Computed values

Ga2TiO2 [P21] | DFT-r2SCAN | unit cell volume: 298.6 Å³ | number of atoms in the cell: 20
MoBi7Ag8F32 [C2/m] | r²SCAN0 | unit cell volume: 1441 Å³ | number of atoms in the cell: 96 | volume per atom: 15.01 Å³